- cubic LiMgN (lithium magnesium nitride) in F-43m, Al substituting for Mg (Al$_{Mg}$): a hydrogen-like model (on r²SCAN's band mass) donor level below the CBM (HSE06) 0.06 eV, HSE06-calculated depth ΔE of the deepest defect level from the closer of E$_c$ and E$_v$ 0.06 eV